First-principles data

When CaFe2S4 (space group C2/c) is calculated with r2SCAN, the unit cell volume (28 atoms) is 676.2 Å³.
We ran vdW-DF-cx on LiSmSi (space group P-62m) and found that its unit cell volume is 186.7 Å³, its number of formula units Z is 3 and its volume per atom is 20.74 Å³.